MACE-MPA-0 (machine-learned potential) run on cobalt ruthenium nickel silicide (Co₃RuNi₄Si₄) (space group P-1), biaxial ε∥ = -2%, (100) plane finished: strain energy per atom = 8.756 meV atom⁻¹, mean biaxial stress (tension positive) = -6.202 GPa
GFN1-xTB (tight binding) run on InAl3P2As2 (space group Amm2), +1.2% uniaxial strain along [100] finished: strain energy per atom = 0.755 meV atom⁻¹, σ_uniaxial (tensile > 0) = 0.891 GPa
GAM run on CsO (cesium peroxide) (space group Cmce), +1.5% strain applied along the [010] axis finished: strain energy per atom = 0.437 meV atom⁻¹, σ_uniaxial (tensile > 0) = 0.414 GPa
PET-OMat-S (machine-learned potential) run on Al₂SSe₃Sn₂ (space group Fmm2), -3% strain applied along the [010] axis finished: strain energy per atom = 2.462 meV atom⁻¹, σ_uniaxial (tensile > 0) = -1.012 GPa
MACE-MPA-0 (machine-learned potential) run on Mg3Y2Co2 (space group C2/m), +4.5% biaxial strain in the (010) plane, other dimensions held finished: strain energy per atom = 23.91 meV atom⁻¹, mean biaxial stress (tension positive) = 3.559 GPa
r2SCAN run on CdGeLi₂Se₂Te₂ (space group Fmm2), biaxial ε∥ = -1%, (010) plane finished: strain energy per atom = 1.062 meV atom⁻¹, mean biaxial stress (tension positive) = -0.618 GPa
PET-OMat-S (machine-learned potential) run on Mg₄Se₂SnTe₃ (space group R3m), biaxial ε∥ = -1%, (0001) plane finished: strain energy per atom = 1.464 meV atom⁻¹, mean biaxial stress (tension positive) = -0.952 GPa
LAK run on Be₃HgS₂Se₂ (space group Pmm2), biaxial ε∥ = -0.8%, (001) plane finished: strain energy per atom = 0.953 meV atom⁻¹, mean biaxial stress (tension positive) = -0.997 GPa
PET-OMat-S (machine-learned potential) run on intermetallic MgLu₃Rh₃Cu₂ (space group Amm2), biaxial ε∥ = +1.6%, (001) plane finished: strain energy per atom = 3.930 meV atom⁻¹, mean biaxial stress (tension positive) = 2.136 GPa
LDA run on 1T-VTe2 (space group P-3m1), -4.5% biaxial strain in the (0001) plane, other dimensions held (remark: doubtful) finished: strain energy per atom = 50.68 meV atom⁻¹, mean biaxial stress (tension positive) = -8.504 GPa
PET-OMat-S (machine-learned potential) run on calcium potassium selenide (CaK₂Se₂) (space group P-3m1), biaxially strained by +1.6% in the (10-10) plane, cell otherwise fixed finished: strain energy per atom = 2.153 meV atom⁻¹, mean biaxial stress (tension positive) = 0.618 GPa
PET-OMat-S (machine-learned potential) run on zirconium indium nitride (Zr₆In₂N) (space group P4/mmm), -0.5% strain applied along the [110] axis finished: strain energy per atom = 0.172 meV atom⁻¹, σ_uniaxial (tensile > 0) = -0.584 GPa
PET-MAD-S 1.6 (machine-learned potential) run on AsPPdRb₂ (space group P2₁/m), biaxially strained by +2.4% in the (001) plane, cell otherwise fixed finished: strain energy per atom = 4.677 meV atom⁻¹, mean biaxial stress (tension positive) = 0.992 GPa
r2SCAN run on InGa5AsSb5 (space group P3m1), -1.2% uniaxial strain along [0001] finished: strain energy per atom = 1.320 meV atom⁻¹, σ_uniaxial (tensile > 0) = -1.227 GPa
PET-OMat-S (machine-learned potential) run on MnB₄ (manganese tetraboride) (space group Immm), biaxial ε∥ = -1.2%, (100) plane finished: strain energy per atom = 4.878 meV atom⁻¹, mean biaxial stress (tension positive) = -9.021 GPa
PET-OMAD-S (machine-learned potential) run on Ge₂N₄Si (space group Imma), biaxial ε∥ = -0.75%, (001) plane finished: strain energy per atom = 1.570 meV atom⁻¹, mean biaxial stress (tension positive) = -3.580 GPa
SevenNet-0 (machine-learned potential) run on intermetallic TaWIr₆ (space group P-6m2), biaxial ε∥ = +1%, (0001) plane finished: strain energy per atom = 3.738 meV atom⁻¹, mean biaxial stress (tension positive) = 3.908 GPa
r2SCAN run on BaCu2S2 (space group I4/mmm), -1.5% uniaxial strain along [110] finished: strain energy per atom = 0.939 meV atom⁻¹, σ_uniaxial (tensile > 0) = -1.021 GPa
r2SCAN+D3(BJ) run on As₂Te (space group P-3m1), -0.75% strain applied along the [1-100] axis finished: strain energy per atom = 0.347 meV atom⁻¹, σ_uniaxial (tensile > 0) = -0.619 GPa
PBEsol run on intermetallic ScTiPd₆ (space group P4/mmm), biaxially strained by +2% in the (001) plane, cell otherwise fixed finished: strain energy per atom = 13.74 meV atom⁻¹, mean biaxial stress (tension positive) = 7.184 GPa
GFN1-xTB (tight binding) run on zinc blende Si₀.₅Ge₀.₅, [001]–[110] shear strain: +2.4% finished: strain energy per atom = 1.983 meV atom⁻¹, shear stress = 1.167 GPa
r2SCAN-L run on magnesium zinc oxide (MgZn₂O₃) (space group I4/mmm), biaxially strained by +2.25% in the (001) plane, cell otherwise fixed finished: strain energy per atom = 9.825 meV atom⁻¹, mean biaxial stress (tension positive) = 7.418 GPa
PET-MAD-S 1.6 (machine-learned potential) run on hafnium niobium carbide (Hf₄NbC₄) (space group I4/m), biaxial ε∥ = -2%, (001) plane finished: strain energy per atom = 16.46 meV atom⁻¹, mean biaxial stress (tension positive) = -10.29 GPa
PET-OMat-S (machine-learned potential) run on BaSiN2 (space group I-42d), +2.4% biaxial strain in the (110) plane, other dimensions held finished: strain energy per atom = 13.80 meV atom⁻¹, mean biaxial stress (tension positive) = 5.932 GPa